When monazite-type LaAsO4 (P21/c) is calculated with r²SCAN, the vibrational contribution to the free energy at 50 K is 69 meV/atom, the vibrational contribution to the free energy at 100 K is 67 meV/atom, the vibrational contribution to the free energy at 200 K is 56 meV/atom, the vibrational contribution to the free energy at 298 K is 37 meV/atom, the vibrational contribution to the free energy at 600 K is -54 meV/atom and the vibrational contribution to the free energy at 1000 K is -231 meV/atom. When the Ag-Ga compound Ag3Ga (Pmmn, No. 59) is calculated with r²SCAN, the zz component of the Ga electric-field-gradient tensor in its principal axis system is -1.02 ×10²¹ V/m², the EFG asymmetry parameter η at the Ga site is 0.55, the magnitude of e²qQ/h at the Ga site is 4.21 MHz and the highest NQR transition frequency for Ga is 2.21 MHz. We ran r²SCAN on vanadium diphosphide (C2/m, No. 12) and found that its V 3d orbital occupancy per atom is 4.1, its occupied V 3d band centre relative to E_F is -2.32 eV, its P 3p orbital occupancy per atom is 3.5 and its occupied P 3p band centre relative to E_F is -4.04 eV. We ran r²SCAN on Mg2Nb3W5 (P4/nmm) and found that its theoretical density is 11.64 g/cm³, its formation energy ΔE_cp relative to the most competing phases is 23 meV/atom and its density of states at the Fermi level is 0.43 per eV per atom. When a F atom occupying an O lattice site in C16H10Cl4O6Zn (P-1, No. 2) (chemical potentials from equilibrium with the compound's decomposition products, position 2i, (x, y, z) = (0.03, 0.97, 0.68)) is calculated with r²SCAN+rVV10 with HSE06 band edges (remark: further charges may be stable), the defect formation energy ΔH_D,q (q = +1, E_F = E_V) is 1.21 eV, the defect formation energy ΔH_D,q (q = 0, E_F = E_V) is 2.90 eV and the defect formation energy ΔH_D,q (q = -1, E_F = E_V) is 4.34 eV. We ran PBE0 on a P atom occupying a Si lattice site neighboring a Ti atom occupying a Hf lattice site in hafnon (hafnium orthosilicate) and found that its pair binding energy ((P_{Si}-Ti_{Hf})• formed from P_{Si}• + Ti_{Hf}×, positive means attraction) is 0.12 eV, its pair binding energy ((P_{Si}-Ti_{Hf})× formed from P_{Si}• + Ti_{Hf}′, positive means attraction) is 0.55 eV, its pair binding energy ((P_{Si}-Ti_{Hf})′ formed from P_{Si}• + Ti_{Hf}′′, positive means attraction) is 1.02 eV, its pair binding energy ((P_{Si}-Ti_{Hf})′′ formed from P_{Si}′ + Ti_{Hf}′, positive means attraction) is 0.14 eV and its pair binding energy ((P_{Si}-Ti_{Hf})′′′ formed from P_{Si}′ + Ti_{Hf}′′, positive means attraction) is 0.10 eV. When the Ba-Ni-Au compound Ba6NiAu2 (Pnnm, No. 58) is calculated with r²SCAN, the Ba 5p orbital occupancy per atom is 6.0, the occupied Ba 5p band centre relative to E_F is -14.47 eV, the Ni 3d orbital occupancy per atom is 9.2, the occupied Ni 3d band centre relative to E_F is -1.47 eV, the Au 5d orbital occupancy per atom is 9.8 and the occupied Au 5d band centre relative to E_F is -4.85 eV. When In4P6N12S (Cm, No. 8) is calculated with r²SCAN, the second-order elastic constant C44 is 23.2 GPa, the second-order elastic constant C55 is 94.0 GPa, the second-order elastic constant C66 is 68.8 GPa, the second-order elastic constant C15 is -9.7 GPa, the second-order elastic constant C25 is -3.3 GPa and the second-order elastic constant C35 is -7.8 GPa. When MgCdSn2As4 (I-4) is calculated with r²SCAN+rVV10 and r²SCAN, the electron polaron coupling constant α is 0.076, the e⁻ polaron binding energy is 2.2 meV, the m*_pol (electron) is 0.051 m_0, the hole Fröhlich coupling constant is 0.189, the polaron binding energy E_p (holes) is 5.4 meV and the averaged LO-phonon energy E_LO is 28 meV. We ran r²SCAN+rVV10 on the (10-10) surface of GeSiTe3 (P-31m) (ending in 2 Te over Ge) and found that its E_surf is 0.35 J/m². When thallium cerium indium chloride (Tl2CeInCl6) (P21/c, No. 14) is calculated with r²SCAN+U, the zz component of the Tl electric-field-gradient tensor in its principal axis system is 4.36 ×10²¹ V/m², the EFG asymmetry parameter η at the Tl site is 0.32, the zz component of the In electric-field-gradient tensor in its principal axis system is -1.79 ×10²¹ V/m², the EFG asymmetry parameter η at the In site is 0.96, the magnitude of e²qQ/h at the In site is 33.4 MHz and the highest NQR transition frequency for In is 5.12 MHz. When Pt2Cu3Au2 (C2/m) is calculated with r²SCAN, the reflectivity for light of wavelength 450 nm is 57 %, the reflectivity for light of wavelength 550 nm is 62 %, the reflectivity for light of wavelength 633 nm is 66 % and the reflectivity for light of wavelength 650 nm is 66 %. We ran r²SCAN on the Na-In-Sn compound NaInSn2 (P212121, No. 19) (temperature: 300, carriers: holes, doping: 19) and found that its ratio of POP to total scattering rate for holes in the pristine crystal at T = 300 K is 88 %, its hole POP scattering rate at 300 K (undoped crystal) is 16.8 per ps, its deformation potential E_def of the valence band is 1.5 eV and its optical dielectric constant (AMSET input) is 21.1. We ran HSE06 on niobium gallium carbide (Nb4GaC2) (R-3m, No. 166) ([11-20] axis strained uniaxially by +2%) and found that its DOS within ~0.2 eV of E_F is 0.337 states/eV per atom. When platinum vanadium telluride (PtV2Te3) (R-3m, No. 166) is calculated with r²SCAN+rVV10 (remark: the magnetic order is undecided), the largest site-resolved magnetic moment is 2.39 Bohr magnetons, the magnetic polarization J is 0.00 T, the magnitude of the spin polarisation of the Fermi-level density of states is 0.00 % and the FM stabilisation energy against the most favourable competing order is -6 meV per magnetic atom. We ran r²SCAN on Rb2GeSi3O9 (P63/m, No. 176) (absolute temperature 300 K) and found that its percentage ratio of third-order to harmonic forces under classical thermal sampling is 14, its percent 4-phonon contribution to τ⁻¹ of heat-carrying phonons is 10 and its percentage of κ_lat carried by phonon coherences is 12. We ran r²SCAN+rVV10 and r²SCAN on ordered CdTe0.5Se0.25S0.25 (I-42m, No. 121) and found that its electron polaron coupling constant α is 0.352, its e⁻ polaron binding energy is 9.0 meV, its m*_pol (electron) is 0.11 m_0, its hole Fröhlich coupling constant is 0.803, its polaron binding energy E_p (holes) is 21 meV and its hole effective mass including the polaron correction is 0.56 m_0. When bismuth magnesium iron oxide (BiMg2FeO6) (R3, No. 146) is calculated with r²SCAN+U, the average iron spin moment with its induced spin polarisation included is 5 Bohr magnetons. We ran r²SCAN with HSE06 band edges on AlGaSb2(001) covered by ScB12 (remark: this method failed its lab check) and found that its φ_Bn is 0.50 eV and its φ_Bp is 0.35 eV. When strontium zinc silicate (P-421m, No. 113) is calculated with r²SCAN, the per-axis rms displacement of Sr atoms from equilibrium at 0 K is 0.041 Å, the per-axis rms displacement of Zn atoms from equilibrium at 0 K is 0.042 Å, the per-axis rms displacement of Si atoms from equilibrium at 0 K is 0.042 Å and the per-axis rms displacement of O atoms from equilibrium at 0 K is 0.059 Å. We ran r²SCAN+U on CaFe4(PO4)4 (P1) and found that its modulus of rigidity is 11.7 GPa, its modulus of elasticity is 28.0 GPa, its lateral contraction ratio ν is 0.19, its theoretical density is 2.78 g/cm³, its bulk modulus is 13.2 GPa and its universal anisotropy is 4.9. When beryllium vanadium oxide (BeV2O4) (I41/a, No. 88) is calculated with r²SCAN+U, the modulus of rigidity is 117 GPa and the modulus of elasticity is 294 GPa. When CaLaFeVO6 (Pc, No. 7) is calculated with r²SCAN+U, the magnetic moment per atom is 0.00 μB per atom. When α-Th(110)/orthorhombic MgSiN2(010) is calculated with r²SCAN+rVV10 (remark: this method failed a lab check: work of separation), the ideal work of separation is 2.11 J/m².